tetragonal RuNi in P4/mmm | DFT-PBE | conventional cell volume (2 atoms): 24.74 Å³ | volume per atom: 12.37 Å³
SrMg4Ga2 in Cmmm | revTPSS | cell volume V: 329.7 Å³ | number of formula units Z: 2
Cr2FeGaN in P4/mmm | DFT-r2SCAN | cell volume: 60.40 Å³ | number of atoms in the cell: 5
orthorhombic Mo$_2$NbGe$_6$ in C222 | DFT-PBE | volume of the unit cell: 282.9 Å³ | number of atoms in the cell: 18
orthorhombic Rb$_2$CuBrCl$_2$I in Amm2 | DFT-r2SCAN (remark: not the ground state) | unit cell volume: 505.6 Å³ | number of atoms in the cell: 14
triclinic GdIn$_{13}$Se$_{21}$ in P1 | r2SCAN+rVV10 | cell volume V: 933.1 Å³ | number of atoms in the cell: 35
orthorhombic SmBS$_3$ in Pna2$_1$ | DFT-r2SCAN | cell volume V (20 atoms): 398.2 Å³
orthorhombic silicon disulfide | rev-vdW-DF2 (remark: doubtful: it relaxed to a cell whose proportions differ from the given one's by over 8%) | cell volume (Z = 4): 288.7 Å³
BiSbAsPO10 in P1 | MACE-MPA-0 (machine-learned potential) | conventional cell volume: 198.8 Å³ | number of formula units Z: 1
monoclinic Ta$_2$Mo$_2$CN in Pm | BLYP | cell volume V: 82.03 Å³ | number of atoms in the cell: 6 | volume per atom: 13.67 Å³
cubic Y$_6$LuScO$_2$ in Fm$\bar{3}$m | DFT-HSE06 | cell volume: 947.3 Å³ | number of atoms in the cell: 40
Na3Sr2CaAsSb2 in Amm2 | r2SCAN+SOC | volume of the conventional unit cell (Z = 2): 529.0 Å³